Calculated properties

At the r2SCAN level, Ti2Nb3Al4 [C2/m] shows a titanium electric field gradient (Vzz) of 3.83 ×10²¹ V/m², a titanium electric field gradient (EFG) asymmetry parameter of 0.60, a magnitude of CQ(Ti) of 22.9 MHz and a highest nuclear quadrupole resonance frequency of titanium of 4.72 MHz. According to r2SCAN+rVV10, BaYNiSe3 [Cmcm] has a nickel electric field gradient (Vzz) of 12.7 ×10²¹ V/m², a nickel electric field gradient (EFG) asymmetry parameter of 0.20, a magnitude of CQ(Ni) of 49.9 MHz and a highest nuclear quadrupole resonance frequency of nickel of 25.1 MHz. According to r2SCAN, NbFeRuZn [I-4m2] has a ruthenium electric field gradient (Vzz) of 1.78 ×10²¹ V/m², a ruthenium electric field gradient (EFG) asymmetry parameter of 0.00, a magnitude of CQ(Ru) of 19.8 MHz, a highest nuclear quadrupole resonance frequency of ruthenium of 5.95 MHz, a zinc electric field gradient (Vzz) of 0.09 ×10²¹ V/m² and a zinc electric field gradient (EFG) asymmetry parameter of 0.00. According to r2SCAN, CaZn2Sn2 [P4/nmm] has a calcium electric field gradient (Vzz) of 0.95 ×10²¹ V/m², a calcium electric field gradient (EFG) asymmetry parameter of 0.00, a magnitude of CQ(Ca) of 0.937 MHz and a highest nuclear quadrupole resonance frequency of calcium of 0.201 MHz. At the r2SCAN level, Ti3VW [P-1] shows a vanadium electric field gradient (Vzz) of 2.78 ×10²¹ V/m², a vanadium electric field gradient (EFG) asymmetry parameter of 0.52, a magnitude of CQ(V) of 3.49 MHz, a highest nuclear quadrupole resonance frequency of vanadium of 0.728 MHz, a tungsten electric field gradient (Vzz) of -15.5 ×10²¹ V/m² and a tungsten electric field gradient (EFG) asymmetry parameter of 0.27. According to r2SCAN, SrPd2SnP [P4/nmm] has a phosphorus electric field gradient (Vzz) of 0.23 ×10²¹ V/m² and a phosphorus electric field gradient (EFG) asymmetry parameter of 0.00. At the r2SCAN+rVV10 level, Cs4K2BiAs [P-6m2] shows a bismuth electric field gradient (Vzz) of 6.99 ×10²¹ V/m², a bismuth electric field gradient (EFG) asymmetry parameter of 0.00, a magnitude of CQ(Bi) of 71.4 MHz, a highest nuclear quadrupole resonance frequency of bismuth of 11.9 MHz, an arsenic electric field gradient (Vzz) of -1.61 ×10²¹ V/m² and an arsenic electric field gradient (EFG) asymmetry parameter of 0.00. At the r2SCAN level, La2Pd4Al3Ge [P-4m2] shows a lanthanum electric field gradient (Vzz) of 4.38 ×10²¹ V/m², a lanthanum electric field gradient (EFG) asymmetry parameter of 0.52, a magnitude of CQ(La) of 21.8 MHz, a highest nuclear quadrupole resonance frequency of lanthanum of 4.54 MHz, a germanium electric field gradient (Vzz) of -5.91 ×10²¹ V/m² and a germanium electric field gradient (EFG) asymmetry parameter of 0.00.